Calculated properties

Q: What does r2SCAN+rVV10 give for Sr4InS5 [No. 79]?
A: The mean Bader charge (Sr) is 1.52 e, the mean Bader charge (In) is 0.97 e and the mean Bader charge (S) is -1.41 e.

Task: estimate the r2SCAN meta-GGA result for BaPtIn2 [No. 63].
Answer: electrons per atom (filled shells, Ba 5p) 5.9, band centre from the Fermi level (filled shells, Ba 5p) -13.93 eV, electrons per atom (filled shells, Pt 5d) 9.1, band centre from the Fermi level (filled shells, Pt 5d) -3.20 eV, electrons per atom (filled shells, In 5s) 1.3 and band centre from the Fermi level (filled shells, In 5s) -5.54 eV